Calculated properties

- monoclinic Tl2GeCl2F4 (space group No. 12): r2SCAN+rVV10 hole mass (along b) 0.61 m_e, hole mass (at 20° from c) 5.2 m_e, hole mass (at 20° from the normal to the bc plane) 6.1 m_e